First-principles data

We ran DD-r²SCANH with spin-orbit coupling on K2NaSbSe4 (space group I-42m) and found that its excess of the smallest direct bandgap over the fundamental bandgap at the DD-r2SCANH level is 0.00 eV. When K₂CS₃·2H₂O (space group P1, triclinic) is calculated with DD-r²SCANH, the excess of the smallest direct bandgap over the fundamental bandgap at the DD-r2SCANH level is 0.02 eV. When NaBiF4 (space group P4/mmm) is calculated with DD-r²SCANH with spin-orbit coupling, the excess of the smallest direct bandgap over the fundamental bandgap at the DD-r2SCANH level is 1.37 eV. When Lu₃GaO₆ (space group R3̄, rhombohedral) is calculated with DD-r²SCANH with spin-orbit coupling, the excess of the smallest direct bandgap over the fundamental bandgap at the DD-r2SCANH level is 0.14 eV.